Simulation summary

Within MACE-MPA-0 (machine-learned potential), TaZrN2 (P-6, no. 174) is found to have a unit cell volume (12 atoms) of 147.7 Å³.
LaGaSi (I41md, no. 109) was studied in DFT-r2SCAN, where its unit-cell volume equals 269.5 Å³ and its number of formula units Z equals 4.